First-principles data

cubic LuScCu$_{4}$ (100) surface (F$\bar{4}$3m); BEEF-vdW, on RPBE's structures; adsorption energy ΔE_C calculated with the BEEF-vdW functional 1.92 eV